- Fe₈Zn in I4/mmm, #139: GGA-PBEsol cell volume 203.0 Å³, number of formula units Z 2
- ScGaO₃ in I4/mcm, #140: MACE-MPA-0+D3(BJ) (machine-learned potential) volume of the conventional unit cell (Z = 4) 208.3 Å³
- W: PET-OMat-S (machine-learned potential) volume of the conventional unit cell 32.34 Å³, number of atoms in the cell 2, volume per atom 16.17 Å³
- Hf₄C₃As in P6₃/mmc, #194: r²SCAN volume of the conventional unit cell (16 atoms) 225.8 Å³, volume per atom 14.11 Å³